{"compound": "Ba2CaCu4O8", "space_group": "Cmmm", "method": "HSE06 hybrid DFT", "computed band-gap energy [eV]": 0.00}
{"compound": "RbTlTcBr6", "space_group": "No. 15", "method": "r2SCAN+rVV10", "average spin moment ms per Tc site including the moments it induces [μB]": 3}